Task: estimate the GGA-PBEsol result for GeSiC (Imm2).
Answer: cell volume 169.6 Å³, number of atoms in the cell 12 and volume per atom 14.14 Å³